Computed values

PdSe (P63/mmc) by SevenNet-l3i5 (machine-learned potential) => conventional cell volume 75.87 Å³, number of formula units Z 2
Hf3Pd2Ni2P4 (Pm, monoclinic) by r²SCAN => conventional cell volume (Z = 1) 169.9 Å³
Ga2TeSe (P-6m2) by PET-MAD-S 1.6+D3(BJ) (machine-learned potential) => conventional cell volume 218.0 Å³, number of atoms in the cell 8
Fe6BSiGe (P-6, hexagonal) by r2SCAN+rVV10 => conventional cell volume (Z = 1) 98.51 Å³